formula; space group; functional; result
orthorhombic NiSrN; Pnma, orthorhombic; r2SCAN+rVV10; "volume of the conventional unit cell 211.1 Å³; number of atoms in the cell 12; volume per atom 17.59 Å³"
monoclinic GeSi₂N₄; Pm, monoclinic; LDA; cell volume V (Z = 2) 152.6 Å³
Pt5Te; C2/m; vdW-DF3-opt2; unit cell volume (Z = 2) 198.5 Å³
BiSc3S6; P21/m; HSE06; "cell volume (20 atoms) 417.0 Å³; volume per atom 20.85 Å³"
cubic CrSi; Pm3̄m, cubic; revTPSS; conventional cell volume (Z = 1) 23.62 Å³
orthorhombic Si₄C₃Ge; Pmm2, orthorhombic; MS-B86bl; "conventional cell volume 99.17 Å³; number of atoms in the cell 8"
monoclinic Ba₃Br₅Cl; C2/c, monoclinic; r2SCAN+rVV10; "unit cell volume (Z = 4) 1320 Å³; volume per atom 36.66 Å³"
cubic UPbBa₂O₆; Fm3̄m, cubic; r2SCAN; "cell volume V 719.6 Å³; number of formula units Z 4"
orthorhombic In₂Sb₂Se₃Te₃; Imm2, orthorhombic; PBEsol; "cell volume V 548.2 Å³; number of atoms in the cell 20"
cubic SnCuPdLu; F4̄3m, cubic; TM; "conventional cell volume 280.1 Å³; number of atoms in the cell 16"
hexagonal AlInO₃; P6₃/mmc, hexagonal; PBE; volume of the conventional unit cell (10 atoms) 112.5 Å³
tetragonal Sn₅GaMg₄; P4/mmm, tetragonal; r2SCAN+rVV10; "volume of the conventional unit cell 231.2 Å³; number of atoms in the cell 10"